formula	symmetry	functional	result
LuScSi2O7	C2	r²SCAN	cell volume V (Z = 2) 263.4 Å³
Hg2AgPBr2	I-42d	r²SCAN+D4	cell volume V 683.0 Å³; number of formula units Z 4
HfZnSb	P4/nmm	HSE06	cell volume V 127.3 Å³; number of formula units Z 2; volume per atom 21.22 Å³
CdSnI4	C2/m	rev-vdW-DF2	cell volume V 461.2 Å³; number of atoms in the cell 12
HfSi3CGe3	Pmm2	r²SCAN	cell volume V (8 atoms) 156.2 Å³
Mo3Ga3TlO11	P63mc	r²SCAN	cell volume V (36 atoms) 403.2 Å³
Mg3ZnO4	Pmn21	r²SCAN	cell volume V 188.8 Å³; number of formula units Z 2
KNbSe3	P21/c	r²SCAN+rVV10	cell volume V 568.2 Å³; number of atoms in the cell 20
LiSbP2Se6	P21	r²SCAN+rVV10	cell volume V 487.8 Å³; number of formula units Z 2
Ag2HgO2	I4/mmm	PBEsol	cell volume V 152.2 Å³; number of atoms in the cell 10
Ga8MnMo	Pm-3m	r²SCAN	cell volume V (Z = 1) 184.0 Å³
AlLaO3	I4/mcm	r²SCAN	cell volume V 217.5 Å³; number of formula units Z 4
Rb4SeTe	R-3m	HSE06	cell volume V (hexagonal axes, 18 atoms) 862.2 Å³
InNaSbH	P63mc	HSE06	cell volume V 200.0 Å³; number of formula units Z 2
In2Au3AgY6	I4mm	SevenNet-0 (machine-learned potential)	cell volume V (24 atoms) 597.5 Å³
MnWNbTa	P4mm	r²SCAN	cell volume V (Z = 1) 62.40 Å³; volume per atom 15.60 Å³
FeSi-type ReSi	-	PBE	cell volume V (8 atoms) 110.5 Å³
In5PSb4	R3m	PBEsol	cell volume V (hexagonal axes) 980.8 Å³; number of formula units Z 3; volume per atom 32.69 Å³
MoSnO5	Amm2	PBE	cell volume V (14 atoms) 206.4 Å³
GaZn4CdOs2	R-3m	PET-OMAD-S (machine-learned potential)	cell volume V (hexagonal axes, 24 atoms) 342.9 Å³
ScY4Se7	Cm	r²SCAN+rVV10	cell volume V 596.2 Å³; number of atoms in the cell 24
Al5NiAgRh	P3m1	HSE06	cell volume V 121.3 Å³; number of formula units Z 1; volume per atom 15.16 Å³
PbSr2O4	Pbam	PBE	cell volume V (14 atoms) 226.4 Å³
TiTaGe2Si2	F222	PBE	cell volume V (24 atoms) 368.7 Å³